r2SCAN gives tetragonal Ni₂RhPt (space group I-4m2) a site moments (Rh) of 0.92 μB and a site moments (Pt) of 0.46 μB. r2SCAN predicts that KRuIO6 (space group P312) has a site moments (Ru) of 1.15 μB and a site moments (O) of 0.07 μB. r2SCAN gives alpha-cerium disulfide a site moments (Ce) of 0.97 μB. r2SCAN predicts that tetragonal Eu₂Cu₆P₅ (space group I4/mmm) has a site moments (Eu) of 6.72 μB. r2SCAN gives Zr4TiNi (space group P4/mcc) a site moments (Zr) of 0.09 μB, a site moments (Ti) of 0.17 μB and a site moments (Ni) of 0.18 μB. r2SCAN+U predicts that SrCrF6 (space group Fm-3m) has a site moments (Cr) of 1.63 μB. r2SCAN predicts that hexagonal Ti₆RuAs₂ (space group P-62m) has a site moments (Ru) of -0.04 μB. r2SCAN gives tetragonal USbS (space group P4/nmm) a site moments (U) of 2.54 μB, a site moments (Sb) of -0.04 μB and a site moments (S) of -0.04 μB. r2SCAN+U predicts that cubic Cs₂TlCeF₆ (space group Fm-3m) has a site moments (Ce) of 0.93 μB. r2SCAN+U gives rhombohedral CoMn₃O₈ (space group R-3m) a site moments (Co) of 1.08 μB and a site moments (Mn) of 2.69 μB. r2SCAN predicts that tetragonal Mn₂FeB₂ (space group P4/mbm) has a site moments (Mn) of 2.37 μB, a site moments (Fe) of 2.15 μB and a site moments (B) of -0.16 μB. r2SCAN gives tetragonal Mg₂FePd₉ (space group P4/mmm) a site moments (Fe) of 3.54 μB. r2SCAN predicts that trigonal VFeZn (space group P3m1) has a site moments (V) of -1.02 μB and a site moments (Fe) of 2.43 μB. r2SCAN predicts that NbFeNi14 (space group P4/mmm) has a site moments (Nb) of -0.15 μB and a site moments (Fe) of 3.28 μB. r2SCAN gives CsPdTc2O8 (space group C2/m) a site moments (Pd) of 0.65 μB. r2SCAN+U gives tetragonal CoMnFeO₄ (space group P4₁22) a site moments (Co) of -2.46 μB, a site moments (Mn) of 3.37 μB and a site moments (Fe) of 3.97 μB. r2SCAN gives tetragonal Sc₄MgCo₃ (space group P4/mmm) a site moments (Mg) of 0.04 μB. r2SCAN gives FeRh9Zn2 (space group P4/mmm) a site moments (Fe) of 3.36 μB. r2SCAN gives double perovskite Ba₂EuNbO₆ (space group Fm-3m) a site moments (Eu) of 5.90 μB. r2SCAN+rVV10 gives tetragonal Ca₂Sc₂Bi₂S (space group I4/mmm) a site moments (Ca) of 0.04 μB and a site moments (Sc) of 0.23 μB. r2SCAN predicts that HfNi9Al2 (space group P4/mmm) has a site moments (Hf) of -0.04 μB. r2SCAN+rVV10 gives InCr3VTe8 (space group R3m) a site moments (Cr) of 3.11 μB and a site moments (V) of 1.98 μB. r2SCAN gives tetragonal Ti₃CoPd₂ (space group P4/mmm) a site moments (Co) of 1.46 μB. r2SCAN gives orthorhombic V₂Fe₂Co (space group Cmc2₁) a site moments (Co) of 1.31 μB.